When C15 LaCo₂ is calculated with vdW-DF-C09, the total spin moment per formula unit is 0.18 μB.
We ran DFT (r2SCAN) on AlSbO₄ in P4̄2₁m, #113 and found that its magnetic moment per formula unit is 0.00 μB.